First-principles data

* GaLi3O5Si in Pna21: r2SCAN rms displacement along one axis at 0 K (Li) 0.080 Å, rms displacement along one axis at 0 K (Ga) 0.037 Å, rms displacement along one axis at 0 K (Si) 0.042 Å, rms displacement along one axis at 0 K (O) 0.055 Å
* Ca2GeO4 in P21/c: r2SCAN rms displacement along one axis at 0 K (Ca) 0.049 Å, rms displacement along one axis at 0 K (Ge) 0.036 Å, rms displacement along one axis at 0 K (O) 0.061 Å
* NiAs-type IrSn: r2SCAN rms displacement along one axis at 0 K (Ir) 0.031 Å, rms displacement along one axis at 0 K (Sn) 0.035 Å
* Ca3VN3 in Cmcm: r2SCAN rms displacement along one axis at 0 K (Ca) 0.048 Å, rms displacement along one axis at 0 K (V) 0.038 Å, rms displacement along one axis at 0 K (N) 0.060 Å
* MnPS4 in C2/m: r2SCAN+rVV10 rms displacement along one axis at 0 K (Mn) 0.040 Å, rms displacement along one axis at 0 K (P) 0.049 Å, rms displacement along one axis at 0 K (S) 0.048 Å
* MgO4Se in Cmce: r2SCAN rms displacement along one axis at 0 K (Mg) 0.056 Å, rms displacement along one axis at 0 K (Se) 0.035 Å, rms displacement along one axis at 0 K (O) 0.062 Å
* CaFeLaO6Ta in Pc: r2SCAN+U rms displacement along one axis at 0 K (Ca) 0.050 Å, rms displacement along one axis at 0 K (La) 0.034 Å, rms displacement along one axis at 0 K (Fe) 0.041 Å, rms displacement along one axis at 0 K (Ta) 0.027 Å, rms displacement along one axis at 0 K (O) 0.058 Å
* As2Ba2Mg2O in C2/m: r2SCAN rms displacement along one axis at 0 K (Ba) 0.041 Å, rms displacement along one axis at 0 K (Mg) 0.054 Å, rms displacement along one axis at 0 K (As) 0.043 Å, rms displacement along one axis at 0 K (O) 0.071 Å